Task: estimate the r2SCAN result for Ag6SbO6 (space group P-31c).
Answer: worst-axis ρ0λ 78.7 ×10⁻¹⁶ Ω m² and current spin polarisation P -95 %